DFT results

formula  symmetry  case  lab value  theory  remark  result
P$\bar{3}$m1 Mg$_{3}$Sb$_{2}$ (10$\bar{1}$1) on top of Imma Zn$_{2}$SnO$_{4}$ (001) [spinel (100)]  -  -  -  r2SCAN+rVV10  -  work of separation 1.54 J/m²; shortest distance across 1.98 Å; interface dipole -0.17 eV
CaB$_{2}$O(OH)$_{6}$·2H$_{2}$O  P$\bar{1}$  electrons in the conduction band  -  r2SCAN + spin-orbit coupling  -  Seebeck coefficient at 900 K (doping 1e+18 per cm³) -562 μV/K; Seebeck coefficient at 900 K (doping 1e+19 per cm³) -365 μV/K; Seebeck coefficient at 900 K (doping 1e+20 per cm³) -179 μV/K
Ca2GeB2O7  P-421m  at 600 K  -  r²SCAN  -  frequency below which heat is carried (50%) 87 cm-1; frequency below which heat is carried (90%) 216 cm-1
amorphous Ti$_{28}$Mg$_{23}$Cu$_{21}$N$_{28}$  -  -  -  r²SCAN  a learned potential made the glass  density 4.500 g/cm³; formation energy -0.757 eV/atom
zircon-type YPO$_{4}$  -  $\mathrm{N_{O}}$  -  r2SCAN with HSE06 band edges  -  transition level above valence band (+1/0) 1.43 eV; transition level below conduction band (+1/0) 6.39 eV; transition level above valence band (0/-1) 2.86 eV; transition level below conduction band (0/-1) 4.96 eV
CdPo  F$\bar{4}$3m  -  density 7.2 g/cm³ (sphalerite)  r2SCAN+rVV10  -  density 7.08 g/cm³; energy above competing phases -179 meV/atom; cohesive energy 2.19 eV/atom
stannite-type Ag$_{2}$ZnSnS$_{4}$  -  $\mathrm{Zn_{Sn}}$  -  DD-RSH-CAM  -  transition level above valence band (-1/-2) 0.95 eV; transition level below conduction band (-1/-2) 0.82 eV
Ta2NiS4  P-3m1  -  -  r2SCAN+rVV10  -  electrons per atom (filled shells, Ni 3d) 8.7; band centre from the Fermi level (filled shells, Ni 3d) -2.63 eV; electrons per atom (filled shells, Ta 5d) 4.0; band centre from the Fermi level (filled shells, Ta 5d) -3.67 eV; electrons per atom (filled shells, S 3p) 4.5; band centre from the Fermi level (filled shells, S 3p) -4.65 eV
CrAsO4  Cmcm  -  -  HSE06  -  calculated band gap 3.96 eV
AlN  -  $\mathrm{H_{i}}$–$\mathrm{Hf_{Al}}$  -  HSE06  -  binding energy (positive if they attract) (Hf_Al(+1) + H_i(+1) → Hf_Al–H_i(+2)) -0.39 eV; binding energy (positive if they attract) (Hf_Al(+1) + H_i(-1) → Hf_Al–H_i(0)) 1.31 eV; binding energy (positive if they attract) (Hf_Al(0) + H_i(-1) → Hf_Al–H_i(-1)) 0.80 eV
P$\bar{3}$m1 HfTe$_{2}$ (0001) contact to Fm$\bar{3}$m Na$_{2}$Te (111)  -  -  -  r2SCAN+rVV10 with HSE06 band edges  this method failed a lab check: a barrier's change between two metals on one substrate  electron barrier 2.55 eV; hole barrier 0.172 eV
C9H17NO3  P-1  -  -  r2SCAN+rVV10  -  electrons per atom (filled shells, N 2p) 3.8; band centre from the valence band top (filled shells, N 2p) -5.13 eV
Mn$_{4}$Ni$_{3}$Ga  P4/mmm  -  -  r²SCAN  -  bulk modulus 137 GPa
Ga$_{3}$PAsSb  P3m1  -  -  HSEsol  -  calculated smallest direct gap 0.229 eV
rutile GeO$_{2}$  -  $\mathrm{Vac_{Ge}}$–$\mathrm{F_{O}}$  -  PBE0  F_O–v_Ge can rearrange into a lower defect; v_Ge can rearrange into a lower defect  binding energy (positive if they attract) (F_O(+1) + v_Ge(-3) → F_O–v_Ge(-2)) 2.45 eV
Cu$_{2}$MgSiSe$_{4}$  I$\bar{4}$2m  electrons in the conduction band  -  HSE06 + spin-orbit coupling  -  highest power factor over relaxation time (300 K) 2.2 ×10¹⁰ W/(m K² s); highest power factor over relaxation time (600 K) 8.6 ×10¹⁰ W/(m K² s); highest power factor over relaxation time (900 K) 20 ×10¹⁰ W/(m K² s)
Ni3Si  Pm-3m  Ir substituting for Si, 1 in 8  -  r2SCAN+SOC  -  substitution energy 2.74 eV
Sc$_{0.6}$Sn$_{0.4}$O$_{1.7}$ on a GaN substrate  -  -  -  r2SCAN with hybrid band edges  a learned potential made the glass; this method failed a lab check: barrier for electrons  electron barrier 0.343 eV
MgMnAs  P4/nmm  -  -  r²SCAN  -  electrons per atom (filled shells, Mn 3d) 5.8; band centre from the Fermi level (filled shells, Mn 3d) -3.05 eV; electrons per atom (filled shells, As 4s) 1.7; band centre from the Fermi level (filled shells, As 4s) -12.26 eV; electrons per atom (filled shells, As 4p) 4.6; band centre from the Fermi level (filled shells, As 4p) -4.27 eV
RbVO(PO$_{4}$)  P2$_{1}$2$_{1}$2$_{1}$  -  -  r2SCAN+U  -  rms displacement along one axis at 0 K (Rb) 0.051 Å; rms displacement along one axis at 0 K (V) 0.042 Å; rms displacement along one axis at 0 K (P) 0.043 Å; rms displacement along one axis at 0 K (O) 0.065 Å
Ta$_{2}$WMo$_{2}$  I4mm  -  -  PET-OMat-S (machine-learned potential)  -  elastic constant C44 71.14 GPa; Poisson's ratio (Hill average) 0.340; longitudinal speed of sound in a polycrystal 4.894 km/s; transverse speed of sound in a polycrystal 2.410 km/s; elastic Debye temperature 315.1 K
Al2V2O7  C2/c  -  -  r2SCAN+U  -  rms displacement along one axis at 298 K (Al) 0.073 Å; rms displacement along one axis at 298 K (V) 0.079 Å; rms displacement along one axis at 298 K (O) 0.095 Å
Fm$\bar{3}$m YB$_{12}$ (100) contact to Fd$\bar{3}$m C (110), coincidence cell 2  -  -  -  r2SCAN+rVV10 with HSE06 band edges  this method failed a lab check: a barrier's change between two metals on one substrate  electron barrier 4.12 eV; hole barrier 1.18 eV
C$_{14}$H$_{18}$Br$_{2}$At$_{2}$N$_{2}$  P$\bar{1}$  -  -  GGA-PBEsol  -  static permittivity 4.5